Formula; Symmetry; Method; Total magnetic moment per formula unit [μB]
Ti6Ga2FeO6; C2/m; r2SCAN; 0.00
V3Nb2Si; P63/mmc; r2SCAN; 0.00